First-principles data

| crystal | space group | system | functional | remark | result | measured |
|---|---|---|---|---|---|---|
| Zr4N5 | I4/m | - | r2SCAN | - | density 6.15 g/cm³; energy above competing phases 56 meV/atom; cohesive energy 6.98 eV/atom; states at Fermi level 0.19 per eV per atom | - |
| BiSnAu | F-43m | - | PBEsol | - | density 10.97 g/cm³; mean distance to the nearest neighbour 2.955 Å; lattice constant a 6.824 Å; mean distance from the Au site to its 8 nearest neighbours 2.955 Å | - |
| GaCoGeO5 | P-1 | - | r2SCAN+U | - | density 5.83 g/cm³; energy above competing phases 44 meV/atom | - |
| non-crystalline B10Cr32Fe58 | - | - | r2SCAN | a learned potential made the glass | density 7.11 g/cm³ | - |
| U4Os7Si6 | I4/mmm | - | r2SCAN | - | density 14.16 g/cm³; energy above competing phases 42 meV/atom; cohesive energy 6.86 eV/atom; states at Fermi level 0.65 per eV per atom | - |
| SnZnAg2S4 | I-4 | - | r2SCAN+rVV10 | - | density 4.85 g/cm³; energy above competing phases 8 meV/atom; cohesive energy 3.46 eV/atom | density = 4.822 g/cm³ (pirquitasite, X-ray density, natural mineral) |
| BaY2O4 | Pnma | - | r2SCAN | - | density 5.77 g/cm³; energy above competing phases -29 meV/atom; cohesive energy 6.68 eV/atom | - |
| Bi2CaO5 | Pbca | - | r2SCAN | - | density 7.27 g/cm³; energy above competing phases 8 meV/atom; cohesive energy 4.28 eV/atom | - |
| RaS | Fm-3m | - | r2SCAN | - | density 5.90 g/cm³; energy above competing phases -314 meV/atom; cohesive energy 4.48 eV/atom | density = 6.03 g/cm³ |
| TaZrScN4 | P4122 | spin-restricted | r2SCAN | - | density 6.95 g/cm³; cohesive energy 6.90 eV/atom | - |
| CdBi3 | Pm-3m | - | r2SCAN+rVV10 | - | density 10.49 g/cm³; energy above competing phases 188 meV/atom; cohesive energy 2.05 eV/atom; states at Fermi level 0.51 per eV per atom | - |
| amorphous Hf57Sr43 oxide | - | - | r2SCAN+rVV10 | a learned potential made the glass | density 7.11 g/cm³ | - |
| WNi2O5 | P4mm | - | r2SCAN+U | - | density 6.29 g/cm³; energy above competing phases 254 meV/atom; states at Fermi level 0.15 per eV per atom | - |
| Zr3S4 | I4132 | - | r2SCAN | - | density 4.84 g/cm³; cohesive energy 5.90 eV/atom; states at Fermi level 0.37 per eV per atom | - |
| HfPdGe2 | P4/mmm | - | r2SCAN | - | density 10.72 g/cm³; mean distance to the nearest neighbour 2.820 Å; lattice constant a 4.217 Å; lattice constant c 3.745 Å; mean distance from the Ge site to its 12 nearest neighbours 2.874 Å | - |
| PbSn3Cd2Be2As8 | C2 | - | r2SCAN | - | density 5.723 g/cm³; mean distance to the nearest neighbour 2.421 Å; lattice constant a 8.304 Å; lattice constant b 11.82 Å; lattice constant c 8.307 Å; β of the conventional cell 90.02 ° | - |
| anti-Ruddlesden-Popper Sr4Sb2O | I4/mmm | - | r2SCAN | - | density 4.72 g/cm³; energy above competing phases -72 meV/atom; cohesive energy 3.98 eV/atom | - |
| amorphous Hf85Y15 oxide | - | - | r2SCAN+rVV10 | a learned potential made the glass | density 8.892 g/cm³; Young's modulus 137.008 GPa; mean coordination of the cations 6.402; mean bond length 2.133 Å; formation energy -3.758 eV/atom | - |
| Sn2CuZr6 | Cmcm | - | r2SCAN+rVV10 | - | density 7.45 g/cm³; energy above competing phases 68 meV/atom; cohesive energy 5.59 eV/atom; states at Fermi level 1.03 per eV per atom | - |
| Hf0.67Al0.18La0.15O1.835 glass | - | - | r2SCAN+rVV10 | a learned potential made the glass | density 8.004 g/cm³; Young's modulus 132.894 GPa; mean coordination of the cations 6.171; mean bond length 2.140 Å; formation energy -3.668 eV/atom | - |
| amorphous Si77La13K10 oxide | - | - | r2SCAN+rVV10 | a learned potential made the glass | density 2.843 g/cm³; Young's modulus 57.732 GPa; mean coordination of the cations 4.675; mean bond length 1.999 Å; formation energy -3.058 eV/atom | - |
| hexagonal AlPdY | P-62m | - | r2SCAN | - | density 6.20 g/cm³; energy above competing phases 15 meV/atom; cohesive energy 4.84 eV/atom; states at Fermi level 0.67 per eV per atom | - |
| Ge7Sb35Se58 glass | - | - | r2SCAN+rVV10 | a learned potential made the glass | density 5.04 g/cm³ | - |
| CaRh4B | P6/mmm | - | r2SCAN | - | density 8.47 g/cm³ | - |